DFT results

BaMnGaF7 (C2/c) by r2SCAN+U → unit cell volume 1067 Å³, number of atoms in the cell 80, volume per atom 13.34 Å³
orthorhombic Ba4Fe4O11 (Cmmm) by r2SCAN → conventional cell volume 502.4 Å³, number of atoms in the cell 38